Calculated properties

MgBeNH (space group P3m1)
functional: r2SCAN meta-GGA
unit cell volume (Z = 1): 33.40 Å³
volume per atom: 8.350 Å³

Au2 P3 (space group C2/m)
functional: DFT (PBEsol)
volume of the conventional unit cell: 375.2 Å³
number of atoms in the cell: 20

Na2CuNbO4 (space group P-6m2)
functional: DFT (PBE)
cell volume V: 110.8 Å³
number of atoms in the cell: 8
volume per atom: 13.84 Å³

Zn3CuS4 (space group P-43m)
functional: HSE06 hybrid DFT
unit-cell volume (Z = 1): 155.1 Å³

WCrPt14 (space group P4/mmm)
functional: r2SCAN meta-GGA
volume of the unit cell (16 atoms): 242.6 Å³

C7H8N4Te (space group P2_1)
functional: rVV10
remark: doubtful: the cell isn't fully relaxed
conventional cell volume: 437.8 Å³
number of atoms in the cell: 40
volume per atom: 10.95 Å³

Li1 O6 Rb5 (space group Imm2)
functional: HSE06 hybrid DFT
unit-cell volume (24 atoms): 514.9 Å³

Ni1 Se1 Si1 (space group Pca2_1)
functional: DFT (PBEsol)
cell volume: 179.4 Å³
number of formula units Z: 4
volume per atom: 14.95 Å³